| Formula | Space group | System | Theory | Result |
|---|---|---|---|---|
| monoclinic ZrCaF6 | P21/m, #11 | - | r²SCAN | atomic volume 12.0 A^3/atom |
| tetragonal Nb2SrBaO6 | P4/mmm, #123 | neutral O vacancy (6-fold site), 30-atom supercell, referenced to the pure elements | GGA-PBE | E_form 6.01 eV |
| trigonal Al2Au2U | P-3m1, #164 | - | r²SCAN | calculated density 10.36 g/cm3; energy relative to competing phases 172 meV/atom; cohesion energy 4.26 eV per atom; density of states at the Fermi level 0.67 per eV per atom |
| cubic RhAgCs2Cl6 | Fm-3m, #225 | - | HSE06 | calculated band gap 2.28 eV |